Simulation summary

compound; symmetry; case; functional; average distance from each atom to its closest neighbor [Å]; distance from osmium to the closest atom in its first coordination shell [Å]; maximum first-shell Os–neighbour separation r_max [Å]
C1 Ca2 Ge2 Os2; C2/m; +1.2% shear strain between [010] and [001]; r²SCAN; 2.271; 1.867; 1.867